Computed values

formula; symmetry; method; remark; result
KOs2O6; Fd-3m; rVV10; -; total spin moment per formula unit 0.00 μB
Li4BN2(N3); P2/m; DFT (r2SCAN); -; net moment m per formula unit 0.00 μB
orthorhombic BiCaN; Pbcm; r2SCAN+rVV10; -; net moment 0.00 μB/formula unit
CuMg3O4; I4/mmm; r2SCAN+U; -; total spin moment 0.00 μB per formula unit
cubic GaCoFe2; F-43m; OFR2; -; total magnetic moment per formula unit 5.35 μB
trigonal MoB2P4; P3m1; DFT (r2SCAN); -; total spin moment 0.00 μB per formula unit
Ni2TeS; P-3m1; r2SCAN+rVV10; -; total magnetic moment per formula unit 0.00 μB
orthorhombic W22N23; Cmmm; DFT (r2SCAN); -; total magnetic moment per formula unit 0.00 μB
cubic OsNa2Br6; Fm-3m; DFT (LDA); another spin order may be lower; total magnetic moment 1.06 μB per formula unit
Li3Ca2PtO6; C2/m; DFT (r2SCAN); -; total spin moment 1.00 μB per formula unit
monoclinic Cs5Fe2N3F10; C2/m; r2SCAN+U; -; net magnetic moment 0.00 μB per formula unit
cubic SnCr3C; Pm-3m; DFT (r2SCAN); -; net magnetic moment 0.00 μB/formula unit
hexagonal Pt2B; P63/mmc; r2SCAN0; -; magnetic moment per formula unit 0.26 μB
monoclinic BaSbH; P21/m; DFT (r2SCAN); -; magnetic moment 0.00 μB per formula unit
hexagonal AgEuAs; P63/mmc; hybrid DFT (HSE06); -; total magnetic moment 7.00 μB/formula unit
hexagonal GaInS2; P63mc; r2SCAN+rVV10; -; magnetic moment per formula unit 0.00 μB